r2SCAN+rVV10 predicts that BiGe$_3$Te$_6$ in P2$_1$/m has a volume of the unit cell (Z = 2) of 594.0 Å³ and a volume per atom of 29.70 Å³.
r²SCAN predicts that Co$_6$PtAl in R$\bar{3}$m has a unit cell volume (hexagonal axes, Z = 3) of 289.2 Å³.
r²SCAN gives Pd$_8$B in P$\bar{3}$m1 a unit cell volume (9 atoms) of 128.5 Å³ and a volume per atom of 14.28 Å³.
PET-OMAD-S (machine-learned potential) predicts that ordered Hf$_{0.5}$Zr$_{1.5}$In in P$\bar{3}$m1 has a unit cell volume of 128.9 Å³ and a number of atoms in the cell of 6.